DFT-LDA gives ZnSnSeTe [P-6m2] (remark: doubtful: it relaxed to a cell whose proportions differ from the given one's by over 8%) a cell volume V of 242.5 Å³, a number of formula units Z of 2 and a volume per atom of 30.31 Å³.
PET-OMAD-S (machine-learned potential) predicts that orthorhombic InSnTi6 [Pmm2, #25] has a volume of the conventional unit cell of 139.4 Å³, a number of atoms in the cell of 8 and a volume per atom of 17.43 Å³.
HSE gives tetragonal Sb2U [P4/nmm, #129] (remark: not the ground state) a conventional cell volume (Z = 2) of 165.2 Å³ and a volume per atom of 27.54 Å³.
r2SCAN+rVV10 predicts that Li2HgSn2F12 [R-3] has a unit-cell volume (hexagonal axes) of 627.3 Å³ and a number of atoms in the cell of 51.
r²SCAN gives Sr2Ga3Si4 [Cmc21] a volume of the conventional unit cell (144 atoms) of 3358 Å³.
r2SCANh predicts that HP-Bi2O3 [P31c] has a unit cell volume (20 atoms) of 319.6 Å³ and a volume per atom of 15.98 Å³.
GGA-PBEsol predicts that orthorhombic Si2Zr [Cmmm, #65] has a unit cell volume (Z = 4) of 198.3 Å³.
PET-OMat-S (machine-learned potential) predicts that orthorhombic CuPdZn2 [Pmmn, #59] has a unit cell volume of 110.5 Å³, a number of formula units Z of 2 and a volume per atom of 13.81 Å³.
PET-OMat-S+D3(BJ) (machine-learned potential) predicts that ilmenite-type ZnTiO3 [R-3] has a volume of the unit cell (hexagonal axes, Z = 6) of 314.0 Å³.
MS-B86bl gives trigonal AlIn3NSb3 [P3m1, #156] a cell volume V of 231.1 Å³ and a number of formula units Z of 1.
r²SCAN gives Pb3Ta2Sb2O13 [Cm] a cell volume (Z = 2) of 584.4 Å³.
GGA-PBEsol gives triclinic ordered Sn0.5Si0.5 [P1, #1] a volume of the conventional unit cell (8 atoms) of 189.9 Å³.
r2SCAN+rVV10 gives monoclinic KNb3Pb3Sn2Ti6 [C2/m, #12] a volume of the unit cell (Z = 4) of 1298 Å³.
GGA-PBEsol gives cubic ClNa3O [Pm-3m, #221] a unit cell volume of 90.26 Å³ and a number of atoms in the cell of 5.
r²SCAN gives Ti3Mg2 [R-3m] a unit cell volume (hexagonal axes, 15 atoms) of 283.1 Å³.
r²SCAN predicts that triclinic Na2O3Sn2 [P1, #1] has a cell volume (Z = 1) of 124.2 Å³ and a volume per atom of 17.74 Å³.